| Formula | Symmetry | System | Method | Mean LTC in 20 nm grains at 300 K from Boltzmann transport calculations using a machine-learned force field [W/m-K] |
|---|---|---|---|---|
| LaCoO3 | R-3c | temperature: 300, grain: 20 | Boltzmann equation in PET-MAD, on a structure that the potential relaxed and DFT didn't | 1.73 |